{"formula": "NiMn2WO6", "sg": "R3", "xc": "r²SCAN+U", "remark": "with a gain too small to trust", "twist rate of the spin spiral [° per nm]": 146, "real-space periodicity of the spiral magnetic order [Å]": 25, "deviation from collinearity of the nearest mutually rotated spins in the spin spiral [deg]": 20}